Sr₄Ti₃O₁₀ [I4/mmm, tetragonal], ε_biax = -1% in the (001) plane | AM05 | strain energy per atom: 2.806 meV atom⁻¹ | half-trace of the in-plane stress tensor (compression negative): -3.390 GPa